Calculated properties

Ba<sub>4</sub>Mg (space group C2/m); r²SCAN+rVV10; cell volume V: 1153 Å³; number of formula units Z: 4
Sr2CrO5 (space group C2/m); r²SCAN; unit cell volume (Z = 4): 516.2 Å³; volume per atom: 16.13 Å³